Computed values

compound  symmetry  system  functional  remark  result
graphene covered by MgF2(110)  -  -  r2SCAN+rVV10  an idealized interface; this method failed its lab check  relaxed-ion inverse interface capacitance 12.1 m²/F; extra SiO₂-equivalent thickness with electronic and lattice screening 4.2 Å
Mo1 S8 W3  Imm2, no. 44  biaxial ε∥ = -2%, (010) plane  GFN1-xTB (tight binding)  doubtful: it relaxed to a cell whose proportions differ from the given one's by over 8%  average volume per atom 16.6 Å³ per atom
CuMnSn2Te5  Cmc21  -  r2SCAN+rVV10  -  density of states at the Fermi energy 0.49 per eV per atom
Tl2Mg(SeO4)2·6H2O  P21/c, no. 14  -  r2SCAN  -  CBM effective mass 1.20 m_e
Br1 Cl1 Hg2  I4mm, no. 107  -  r2SCAN with spin–orbit coupling  -  magnitude of the valence-band spin splitting 20 meV; conduction-electron spin splitting 0.00 meV
K1 P2 S7 Sm1  P21/c, no. 14  -  r2SCAN  -  CBM effective mass 4.00 m_e
Co1 Ta3  Pm-3n, no. 223  -  r2SCAN  -  L* 86; redness (a*) 0.00; b* (CIELAB color) -1; metric chroma C*ab 1
Cu1 Pd6 Pt2  C2/m, no. 12  -  r2SCAN  -  interband part of Im ε(ω) at a photon energy of 0.5 eV 160; interband part of Im ε(ω) at a photon energy of 0.75 eV 63; interband part of Im ε(ω) at a photon energy of 1 eV 40; interband part of Im ε(ω) at a photon energy of 1.25 eV 30; interband part of Im ε(ω) at a photon energy of 1.5 eV 23; interband part of Im ε(ω) at a photon energy of 2 eV 16
B4 Ca1 Mn1  P4/mmm, no. 123  -  r2SCAN  -  largest site-resolved magnetic moment 2.76 Bohr magnetons; saturation magnetization 0.00 T; absolute DOS spin polarization at EF 0.00 %; energy of the lowest non-ferromagnetic order relative to the ferromagnetic state -110 meV per magnetic atom
hP6-tungsten diboride  -  (0001) facet, outermost layer W, subsurface B and, on the other side, outermost layer B, subsurface B  r2SCAN  -  averaged surface energy E_surf 4.26 J m-2; tensile surface stress averaged over both faces and all in-plane directions 3.4 N/m
F1 Ga1 S1  Pnnm, no. 58  -  r2SCAN with spin–orbit coupling  -  magnitude of the valence-band spin splitting 0.00 meV; valence-band spin-splitting coefficient α 0.00 eV Å; conduction-electron spin splitting 0.00 meV; conduction band spin splitting parameter αc 0.00 eV Å
Ga2 Hf1 Sc1  P4/mmm, no. 123  -  r2SCAN  -  3d-projected electron count per Sc site in the occupied bands 1.9; centre of gravity of the occupied Sc 3d states with respect to the Fermi energy -1.76 eV; 5d-projected electron count per Hf site in the occupied bands 3.1; centre of gravity of the occupied Hf 5d states with respect to the Fermi energy -2.21 eV; 4s-projected electron count per Ga site in the occupied bands 1.1; centre of gravity of the occupied Ga 4s states with respect to the Fermi energy -6.76 eV